DFT results

Fe3NiN (Pm-3m); r²SCAN; average QTAIM charge of Fe 0.63 e; average QTAIM charge of Ni -0.34 e; average QTAIM charge of N -1.56 e
triclinic TlTaH2Cl8 (#2); r2SCAN+rVV10; average QTAIM charge of Tl 0.82 e; average QTAIM charge of Ta 2.62 e; average QTAIM charge of H 0.37 e; average QTAIM charge of Cl -0.52 e
orthorhombic La2Fe2Al (#65); r²SCAN; average QTAIM charge of La 1.13 e; average QTAIM charge of Fe -0.80 e; average QTAIM charge of Al -0.67 e
cubic NiGa2 (#225); r²SCAN; average QTAIM charge of Ni -0.65 e; average QTAIM charge of Ga 0.32 e
Cr12P7 (P-6); r²SCAN; average QTAIM charge of Cr 0.79 e; average QTAIM charge of P -1.35 e
C12H14O4S3 (P-1); r2SCAN+rVV10; average QTAIM charge of C -0.09 e; average QTAIM charge of H 0.07 e; average QTAIM charge of O -1.38 e; average QTAIM charge of S 1.87 e
C10H18FN7STe (P-1); r2SCAN+rVV10; average QTAIM charge of C 0.52 e; average QTAIM charge of H 0.06 e; average QTAIM charge of N -1.27 e; average QTAIM charge of Te 1.43 e; average QTAIM charge of S 1.95 e; average QTAIM charge of F -0.78 e
Tl2TeBr2Cl4 (I4/m); r2SCAN+rVV10; average QTAIM charge of Tl 0.77 e; average QTAIM charge of Te 1.70 e; average QTAIM charge of Br -0.47 e; average QTAIM charge of Cl -0.57 e
trigonal Mg7Au2Ga (#156); r²SCAN; average QTAIM charge of Mg 1.47 e; average QTAIM charge of Au -3.54 e; average QTAIM charge of Ga -3.20 e
monoclinic Ba2Pt6ZnGe (#12); r²SCAN; average QTAIM charge of Ba 1.37 e; average QTAIM charge of Pt -0.62 e; average QTAIM charge of Zn 0.44 e; average QTAIM charge of Ge 0.54 e
K2TeSe3 (P21/c); r2SCAN+rVV10; average QTAIM charge of K 0.81 e; average QTAIM charge of Te 0.80 e; average QTAIM charge of Se -0.80 e
orthorhombic C3H4BrN3O3Pb (#33); r2SCAN+rVV10; average QTAIM charge of Pb 1.41 e; average QTAIM charge of C 1.32 e; average QTAIM charge of O -1.26 e; average QTAIM charge of N -0.96 e; average QTAIM charge of H 0.49 e; average QTAIM charge of Br -0.67 e
orthorhombic NaLiFe(PO4)F (#62); r2SCAN+U; average QTAIM charge of Na 0.89 e; average QTAIM charge of Li 0.91 e; average QTAIM charge of Fe 1.54 e; average QTAIM charge of P 3.87 e; average QTAIM charge of O -1.59 e; average QTAIM charge of F -0.86 e
YScAsTe (R3m); r2SCAN+rVV10; average QTAIM charge of Y 1.66 e; average QTAIM charge of Sc 1.63 e; average QTAIM charge of As -1.93 e; average QTAIM charge of Te -1.35 e
trigonal FrRbNaSb (#164); r2SCAN+rVV10; average QTAIM charge of Fr 0.60 e; average QTAIM charge of Rb 0.68 e; average QTAIM charge of Na 0.75 e; average QTAIM charge of Sb -2.03 e
cubic Mo6AlSn (#200); r²SCAN; average QTAIM charge of Mo -0.13 e; average QTAIM charge of Al 1.11 e; average QTAIM charge of Sn -0.36 e